DFT results

When Ru2CeP2 [I4/mmm, #139] is calculated with DFT-r2SCAN, the volume per atom is 16.1 Å³ per atom.

We ran HSE06@PBE on a freestanding sheet of Ge4SSeTe2 [Pm, #6] (1 layer) and found that its E_vac − E_VBM is 4.34 eV.